Simulation summary

Within PBE+U, the lithium chromium oxide LiCr3O6 (No. 3) is found to have a magnetic moment per atom of 0.70 Bohr magnetons per atom. double perovskite InNaCs2Br6 was studied in r2SCAN+rVV10, where its magnetic moment per atom equals 0.00 Bohr magnetons per atom. CaMn2Al2 intermetallic (No. 71) was studied in DFT-r2SCAN, where its magnetic moment per atom equals 0.00 Bohr magnetons per atom. Within DFT-r2SCAN, Co5Pd4H (I4/mmm) is found to have a magnetic moment per atom of 1.08 Bohr magnetons per atom.